| compound | space group | case | theory | result |
|---|---|---|---|---|
| BaPb2V6O18 | C2 | +4.5% shear strain between [001] and [010] | HSE06 | lowest optical phonon at the zone centre (negative if imaginary) 21.70 cm⁻¹ |
| Mg3NbAu4 | P4/mmm | +2% biaxial strain in the (001) plane, other dimensions held | HSE06 | calculated band gap 0.00 eV |